Computed values

When Ba3Cu6SiGe2 (#15) is calculated with PET-OMAD-S (machine-learned potential), the unit cell volume (Z = 4) is 1019 Å³.
We ran r²SCAN on CaY4Mg3Al4Hf4O24 (I-4) and found that its unit cell volume is 1934 Å³, its number of formula units Z is 4 and its volume per atom is 12.09 Å³.
When TiMoSi4 (#11) is calculated with r²SCAN, the unit cell volume (Z = 2) is 171.0 Å³ and the volume per atom is 14.25 Å³.
We ran r²SCAN on RbBe2ScAl6V2O18 (R-3m) and found that its unit cell volume (hexagonal axes, 90 atoms) is 996.3 Å³.
When RuCo3Si8 (Cmmm) is calculated with GFN1-xTB (tight binding), the unit cell volume is 345.0 Å³ and the number of atoms in the cell is 24.
When Ta2Pd (P4/nmm) is calculated with EAM (force field), the unit cell volume is 104.6 Å³ and the number of atoms in the cell is 6.
When Mg2ZrIn (C2/m) is calculated with GGA-PBEsol, the unit cell volume (8 atoms) is 167.5 Å³.
We ran WC on Cd2GeTe4 (#82) and found that its unit cell volume is 451.0 Å³, its number of atoms in the cell is 14 and its volume per atom is 32.21 Å³.
When Ba2CaSe3 (#164) is calculated with SCAN+rVV10, the unit cell volume (Z = 1) is 195.2 Å³ and the volume per atom is 32.54 Å³.
When Cu2PdF6 (C2/c) is calculated with r2SCAN+U, the unit cell volume is 510.5 Å³ and the number of atoms in the cell is 36.
When LaPtI (#164) is calculated with MACE-MPA-0+D3(BJ) (machine-learned potential), the unit cell volume is 191.8 Å³ and the number of formula units Z is 2.
We ran AM05 on YAlBN3 (#156) and found that its unit cell volume (6 atoms) is 66.72 Å³.
When Ta2NiS6 (#12) is calculated with r2SCAN+rVV10, the unit cell volume (18 atoms) is 342.5 Å³.
When TiNbRu4Rh2Al4 (#12) is calculated with rev-vdW-DF2, the unit cell volume (Z = 2) is 337.6 Å³.
When Nb4Ru2CoCu (Amm2) is calculated with r²SCAN, the unit cell volume is 243.7 Å³ and the number of atoms in the cell is 16.
We ran rev-vdW-DF2 on V2TeSe6 (#162) and found that its unit cell volume (Z = 1) is 202.9 Å³ and its volume per atom is 22.55 Å³.
When PdNi2AgSn2 (Cmmm) is calculated with rMS-RPBEl, the unit cell volume (12 atoms) is 214.0 Å³.
We ran GGA-PBE on LiFe6P4 (#187) and found that its unit cell volume is 124.7 Å³, its number of formula units Z is 1 and its volume per atom is 11.34 Å³.
We ran r²SCAN on cubic Ag2MoO4 and found that its unit cell volume (Z = 8) is 803.6 Å³.
When SnZnO2 (P4mm) is calculated with SevenNet-l3i5+D3(BJ) (machine-learned potential), the unit cell volume (4 atoms) is 65.72 Å³.
We ran PW91 on HgCd2S2Se (#44) and found that its unit cell volume is 334.6 Å³, its number of atoms in the cell is 12 and its volume per atom is 27.88 Å³.
We ran PET-OMat-S (machine-learned potential) on Mg6SiSnGe (Imm2) and found that its unit cell volume is 417.2 Å³ and its number of atoms in the cell is 18.
When Ti2Mo2Ru (#139) is calculated with MACE-MPA-0 (machine-learned potential), the unit cell volume is 154.9 Å³ and the number of atoms in the cell is 10.
We ran r²SCAN on K2RbBiF6 (#146) and found that its unit cell volume (hexagonal axes, Z = 3) is 619.5 Å³.